DFT results

Within r2SCAN+rVV10, TaNbTe4 (space group No. 187) is found to have a plasma frequency of 1.74 eV, a root-mean-square Fermi velocity of 3.09 ×10⁵ m/s, a ρ·λ of 52.8 ×10⁻¹⁶ Ω m², an ωp,min of 0.84 eV, a largest principal plasma frequency of 2.05 eV and a product of resistivity and electron mean free path along the most favourable axis of 38.8 ×10⁻¹⁶ Ω m².

TiVZn2 (space group No. 123) was studied in DFT (r2SCAN), where its plasma frequency equals 3.09 eV, its root-mean-square Fermi velocity equals 2.91 ×10⁵ m/s, its ρ·λ equals 16.9 ×10⁻¹⁶ Ω m², its ωp,min equals 1.99 eV, its largest principal plasma frequency equals 3.51 eV and its product of resistivity and electron mean free path along the most favourable axis equals 13.3 ×10⁻¹⁶ Ω m².

Within DFT (r2SCAN), Pd12CuIn3 (space group P4/mmm) is found to have a plasma frequency of 3.85 eV, a root-mean-square Fermi velocity of 3.75 ×10⁵ m/s, a ρ·λ of 15.6 ×10⁻¹⁶ Ω m², an ωp,min of 3.35 eV, a largest principal plasma frequency of 4.07 eV and a product of resistivity and electron mean free path along the most favourable axis of 13.5 ×10⁻¹⁶ Ω m².

Within DFT (r2SCAN), LaCo4B (space group No. 191) is found to have a plasma frequency of 3.04 eV, a root-mean-square Fermi velocity of 2.91 ×10⁵ m/s, a ρ·λ of 18.5 ×10⁻¹⁶ Ω m², an ωp,min of 2.55 eV, a largest principal plasma frequency of 3.83 eV and a product of resistivity and electron mean free path along the most favourable axis of 15.4 ×10⁻¹⁶ Ω m².

RuPdAs6 (space group No. 12) was studied in DFT (r2SCAN), where its plasma frequency equals 0.66 eV, its root-mean-square Fermi velocity equals 3.52 ×10⁵ m/s, its ρ·λ equals 428 ×10⁻¹⁶ Ω m², its ωp,min equals 0.59 eV, its largest principal plasma frequency equals 0.71 eV and its product of resistivity and electron mean free path along the most favourable axis equals 363 ×10⁻¹⁶ Ω m².

Within DFT (r2SCAN), hexagonal zirconium monoxide is found to have a plasma frequency of 0.80 eV, a root-mean-square Fermi velocity of 3.44 ×10⁵ m/s, a ρ·λ of 326 ×10⁻¹⁶ Ω m², an ωp,min of 0.68 eV, a largest principal plasma frequency of 0.86 eV and a product of resistivity and electron mean free path along the most favourable axis of 286 ×10⁻¹⁶ Ω m².

Sr2CuIn7 (space group P-4m2) was studied in DFT (r2SCAN), where its plasma frequency equals 4.31 eV, its root-mean-square Fermi velocity equals 8.59 ×10⁵ m/s, its ρ·λ equals 23.7 ×10⁻¹⁶ Ω m², its ωp,min equals 2.07 eV, its largest principal plasma frequency equals 5.07 eV and its product of resistivity and electron mean free path along the most favourable axis equals 17.5 ×10⁻¹⁶ Ω m².

Zr2NiAl2 (space group C2/c) was studied in DFT (r2SCAN), where its plasma frequency equals 2.70 eV, its root-mean-square Fermi velocity equals 2.35 ×10⁵ m/s, its ρ·λ equals 16.9 ×10⁻¹⁶ Ω m², its ωp,min equals 2.01 eV, its largest principal plasma frequency equals 3.24 eV and its product of resistivity and electron mean free path along the most favourable axis equals 11.7 ×10⁻¹⁶ Ω m².